DFT results

HoHfTa3C5 (R3m) | DFT (PBE) (remark: 4f moments left out) | net magnetic moment per f.u. 0.00 μB
PrK2Cl5 (Pnma) | r2SCAN+rVV10 (remark: 4f moments left out) | total magnetic moment 0.00 μB per formula unit
CrFeNi2 (Pmmm) | DFT (PBE) | total magnetic moment 0.00 μB per formula unit
YHf3N4 (R-3m) | DFT (PBEsol) | magnetic moment 0.00 μB per formula unit
Pt4Ni3Pd3Cu2 (I4/mmm) | DFT (r2SCAN) (remark: doubtful; another spin order may be lower) | magnetic moment per formula unit 4.29 μB
Pt3Ni3Pd2Fe2 (P1) | r2SCAN-L (remark: another spin order may be lower) | magnetic moment 9.98 μB per formula unit
Co2FeWH (P4/mmm) | DFT (r2SCAN) | total magnetic moment per formula unit 1.21 μB
PdNiSi2 (Pmc21) | DFT (PBEsol) | total spin moment per formula unit 0.00 μB